Calculated properties

Sc₂SiTe in R-3m, no. 166, +2% biaxial strain in the (10-10) plane | AM05 | DOS within ~0.2 eV of EF 0.236 states/eV per atom | mean magnitude of the group velocity on the Fermi surface 5.239 10⁵ m/s | strain energy per atom 6.704 meV atom⁻¹ | mean in-plane stress σ∥ (positive = tensile) 2.237 GPa
LaYAuSi₃ in Fmmm, no. 69 | r2SCAN meta-GGA | single-crystal elastic constant C44 54.0 GPa | single-crystal elastic constant C55 71.3 GPa | single-crystal elastic constant C66 64.9 GPa
As₂O₅ in P2₁2₁2₁, no. 19, point defect Asᵢ | DD-RSH-CAM (remark: further charges may be stable) | E(3+/2+) - E_VBM 3.62 eV | E_CBM - E(3+/2+) 2.29 eV | E(2+/+) - E_VBM 4.74 eV | E_CBM - E(2+/+) 1.17 eV | E(+/0) - E_VBM 5.84 eV | E_CBM - E(+/0) 0.07 eV
MnPtS4 in Imma | r2SCAN meta-GGA | shear modulus 30 GPa | Young's modulus E 77 GPa
Sn3GeO8 in Immm, (010) surface, ending in 2 O over Sn3GeO4 | r2SCAN meta-GGA | filled surface-state level above Ev 0.65 eV | directionally averaged tensile surface stress 0.8 N/m
MgMn₂Fe₂(PO₄)₄ in Pm, no. 6 | r2SCAN+U | N_3d(EF) of Mn in states/(eV·Mn atom) 0.30 | N_3d(EF) of Fe in states/(eV·Fe atom) 1.91 | N_3p(EF) of P in states/(eV·P atom) 0.006 | N_2p(EF) of O in states/(eV·O atom) 0.050
P-4m2 AlInAs2(100) [zincblende (110)] on I-42d ZnSnAs2(110) | HSE06 hybrid DFT (remark: not checked against measurements) | hole barrier from AlInAs₂ into ZnSnAs₂ -0.28 eV | electron barrier from ZnSnAs₂ into AlInAs₂ 0.47 eV
Ti₃Si in I-4, no. 82 | r2SCAN meta-GGA | B0 130 GPa
(100)-oriented CaCu₃O₄ surface in Pm-3n, no. 223 | r2SCAN+U+rVV10 | surface formation energy 1.71 J/m²
Y₃Pd₂Zn₉ in Immm, no. 71 | r2SCAN meta-GGA | 450 nm reflectance 56 % | 550 nm reflectance 61 % | 633 nm reflectance 70 % | 650 nm reflectance 70 %
Mg₂Ta₂O₇ in C2/m, no. 12 | r2SCAN meta-GGA | minimum first-shell coordination distance d_min of Mg 2.007 angstrom | distance from magnesium to the furthest atom in its first coordination sphere 2.280 angstrom
ZrFe₂B₂ in I4/mmm, no. 139 | r2SCAN meta-GGA | bare Drude plasma energy 4.39 eV | lowest principal unscreened plasma frequency 3.89 eV | lowest volume plasmon energy Ep 20.23 eV | Q_LSP (−ε′/ε″) at 633 nm 0.11 | opaque-surface solar absorptance α_sol 40 % | T_lum (film thickness 10 nm) 24 %
In2PaBr6 in P21/c | r2SCAN+rVV10 | mean Bader atomic volume of indium 30.7 Å^3 | mean Bader atomic volume of protactinium 20.4 Å^3 | mean Bader atomic volume of bromine 38.2 Å^3
Li₆Zn₃(BO₃)₄ in P-1, no. 2 | r2SCAN meta-GGA | valence-band separation Ev1 − Ev2 0.01 eV
V₈Al₇ in P4₂/mnm, no. 136 | r2SCAN meta-GGA | mean Bader effective charge QB of V 0.19 e | mean Bader effective charge QB of Al -0.22 e
Mn₂OSe in I-42d, no. 122 | r2SCAN meta-GGA (remark: not the ground state; doubtful: the gap is so narrow that the bands may be inverted) | electron band mass 0.06 m_0